Calculated properties

tetragonal Ca2PtIn8 (space group P4/mmm, #123) by r²SCAN → states at the Fermi level 0.35 per eV per atom
tetragonal LaYAu2 (space group P4/mmm, #123) by r²SCAN → states at the Fermi level 0.65 per eV per atom
Nb5Se8 (space group P63/mmc) by r²SCAN → states at the Fermi level 0.34 per eV per atom
orthorhombic NiPd3 (space group Cmcm, #63) by r²SCAN → states at the Fermi level 1.20 per eV per atom
hexagonal Ti6BTe2 (space group P-62m, #189) by r²SCAN → states at the Fermi level 1.08 per eV per atom
orthorhombic Mg5Pt6Ag (space group Immm, #71) by r²SCAN → states at the Fermi level 0.26 per eV per atom
tetragonal Ba2Zn4Ga3Si (space group P-4m2, #115) by r²SCAN → states at the Fermi level 0.44 per eV per atom
Sc2VInC (space group P4/mmm) by r²SCAN → states at the Fermi level 0.28 per eV per atom
tetragonal BaAgTe2Se4 (space group I-42m, #121) by r2SCAN+rVV10 → states at the Fermi level 0.41 per eV per atom
Y3Pt7Au2 (space group R-3m) by r²SCAN → states at the Fermi level 0.54 per eV per atom
ScRhGe (space group Ima2) by r²SCAN → states at the Fermi level 0.44 per eV per atom
monoclinic Ca6Ag3N (space group P2_1/c, #14) by r²SCAN → states at the Fermi level 0.46 per eV per atom
Ba2Ir3AuSn4 (space group P-4m2) by r²SCAN → states at the Fermi level 0.66 per eV per atom
monoclinic Ca2NiVO6 (space group P2_1/m, #11) by r2SCAN+U → states at the Fermi level 0.15 per eV per atom
Zr2NbRu3 (space group Cmmm) by r²SCAN → states at the Fermi level 0.61 per eV per atom
6R-tantalum disulphide (space group R3m, #160) by r2SCAN+rVV10 → states at the Fermi level 0.54 per eV per atom